DFT results

manganese metasilicate clinopyroxene / BLYP (remark: in its own antiferromagnetic order) / magnetic moment 0.00 μB per atom
terbium iron garnet in Ia3̄d, cubic / HSE06 (remark: 4f moments left out) / magnetic moment 0.25 μB per atom; vs experiment: saturation moment per atom = 0.91 μB (garnet)
Fe7Ir3PdNi3 in P4mm / PBEsol / magnetic moment 1.39 μB per atom
EuZnIn12Se7S7 in P1 / r2SCAN+rVV10 (remark: the magnetic order is undecided) / magnetic moment 0.25 μB per atom
LiUCl₅ in C2/c, monoclinic / r2SCAN+U / magnetic moment 0.29 μB per atom
CuScS₂ in R3̄m, rhombohedral / HSE06 / magnetic moment 0.00 μB per atom
Rb₃MoBr₆ in P2₁/c, monoclinic / r2SCAN+U+rVV10 / magnetic moment 0.00 μB per atom
K₂Ni(SeO₄)₂·6H₂O in P2₁/c, monoclinic / r2SCAN+U / magnetic moment 0.06 μB per atom
K₂CoF₂Br₂ in C2/m, monoclinic / optB88-vdW / magnetic moment 0.43 μB per atom
MnPd₂Al₄ in C2/m, monoclinic / r2SCAN+SOC / magnetic moment 0.51 μB per atom
HfFe₃Ag₂As₄ in Pm, monoclinic / r2SCAN+rVV10 / magnetic moment 0.14 μB per atom
Ca5CoO6 in C2/m / r2SCAN+U / magnetic moment 0.25 μB per atom
Li₂AcNpF₈ in I4̄, tetragonal / r2SCAN+U / magnetic moment 0.33 μB per atom
KCu2Se2 in I4/mmm / r2SCAN / magnetic moment 0.00 μB per atom
CdGaSbS in R3m / HSE06+D3 / magnetic moment 0.00 μB per atom
CuOsO₃ in I4₁22, tetragonal / r2SCANh / magnetic moment 0.00 μB per atom